At the r2SCAN meta-GGA level, Ag5Ca6Mg (P2/m) (remark: metallic, and in good metals electrons carry most of the heat) shows a B/G of 2.90, a P-wave velocity VP of 3.52 km s⁻¹, a transverse elastic wave velocity vt of 1.71 km s⁻¹, an average speed of sound of 1.93 km s⁻¹, a Debye temperature (ΘD) of 194 K and a minimal lattice thermal conductivity (k_min) of 0.44 W/(m·K).